Calculated properties

BaBAsS₄ [Pnma] | r2SCAN+rVV10 | single-axis rms displacement u_rms (Ba, 0 K): 0.043 Å | single-axis rms displacement u_rms (B, 0 K): 0.062 Å | single-axis rms displacement u_rms (As, 0 K): 0.047 Å | single-axis rms displacement u_rms (S, 0 K): 0.059 Å
Zr3Pd4Bi4 [I-42m] | r2SCAN meta-GGA | single-axis rms displacement u_rms (Zr, 0 K): 0.036 Å | single-axis rms displacement u_rms (Pd, 0 K): 0.037 Å | single-axis rms displacement u_rms (Bi, 0 K): 0.032 Å
MoBa₂O₅ [Pna2₁] | r2SCAN meta-GGA | single-axis rms displacement u_rms (Ba, 0 K): 0.038 Å | single-axis rms displacement u_rms (Mo, 0 K): 0.034 Å | single-axis rms displacement u_rms (O, 0 K): 0.063 Å
La₃AsO₃ [C2/m] | r2SCAN meta-GGA | single-axis rms displacement u_rms (La, 0 K): 0.035 Å | single-axis rms displacement u_rms (As, 0 K): 0.046 Å | single-axis rms displacement u_rms (O, 0 K): 0.061 Å
Sn₇Ir₃ [Im3̄m] | r2SCAN meta-GGA | single-axis rms displacement u_rms (Ir, 0 K): 0.029 Å | single-axis rms displacement u_rms (Sn, 0 K): 0.035 Å
MgB₄ (magnesium tetraboride) [Pnma] | r2SCAN meta-GGA | single-axis rms displacement u_rms (Mg, 0 K): 0.058 Å | single-axis rms displacement u_rms (B, 0 K): 0.052 Å
AlCrGeO6 [P42nm] | r2SCAN+U | single-axis rms displacement u_rms (Al, 0 K): 0.043 Å | single-axis rms displacement u_rms (Cr, 0 K): 0.035 Å | single-axis rms displacement u_rms (Ge, 0 K): 0.034 Å | single-axis rms displacement u_rms (O, 0 K): 0.050 Å
Sr2MgIrO6 [I4/m] | r2SCAN meta-GGA | single-axis rms displacement u_rms (Sr, 0 K): 0.042 Å | single-axis rms displacement u_rms (Mg, 0 K): 0.047 Å | single-axis rms displacement u_rms (Ir, 0 K): 0.025 Å | single-axis rms displacement u_rms (O, 0 K): 0.060 Å
CaSi₂B₂O₈ [P1̄] | r2SCAN meta-GGA | single-axis rms displacement u_rms (Ca, 0 K): 0.053 Å | single-axis rms displacement u_rms (Si, 0 K): 0.040 Å | single-axis rms displacement u_rms (B, 0 K): 0.050 Å | single-axis rms displacement u_rms (O, 0 K): 0.048 Å
VO(SeO₃)·H₂O [P1̄] | r2SCAN+U+rVV10 | single-axis rms displacement u_rms (V, 0 K): 0.041 Å | single-axis rms displacement u_rms (H, 0 K): 0.160 Å | single-axis rms displacement u_rms (Se, 0 K): 0.038 Å | single-axis rms displacement u_rms (O, 0 K): 0.064 Å
ZnAgF₃ [R3̄] | r2SCAN meta-GGA | single-axis rms displacement u_rms (Ag, 0 K): 0.051 Å | single-axis rms displacement u_rms (Zn, 0 K): 0.047 Å | single-axis rms displacement u_rms (F, 0 K): 0.070 Å
Li2ZnSiO4 [P21/c] | r2SCAN meta-GGA | single-axis rms displacement u_rms (Li, 0 K): 0.080 Å | single-axis rms displacement u_rms (Zn, 0 K): 0.042 Å | single-axis rms displacement u_rms (Si, 0 K): 0.041 Å | single-axis rms displacement u_rms (O, 0 K): 0.055 Å